r²SCAN gives hexagonal Ti$_3$Pd$_2$In$_3$ [P-62m] an energy above the hull (EAH) of 0.0 meV per atom, a cohesive energy of 4.13 eV atom⁻¹, a Fermi-level density of states of 0.44 per eV per atom, a bare electronic specific heat coefficient γ of 8.24 mJ/(mol K²) and a mass density of 8.03 g cm⁻³.

PBEsol+DMFT predicts that orthorhombic LaFe [Cmcm] has a Sommerfeld constant of 25.62 mJ/(mol K²).